Simulation summary

Gd3Pd4Si4 (Immm, no. 71) was studied in PBE+U (remark: other calculations of this phase find no net moment), where its magnetic moment equals 21.80 μB/formula unit.

Within DFT-r2SCAN, Sc3AgZn2 (P4/mmm, no. 123) is found to have a net moment of 0.00 μB/formula unit.

Within optB86b-vdW, HCN (Imm2) is found to have a magnetic moment per formula unit of 0.00 μB.

AcFeO6I (P312, no. 149) was studied in DFT-r2SCAN (remark: other calculations of this phase find no net moment), where its magnetic moment equals 4.01 μB per formula unit.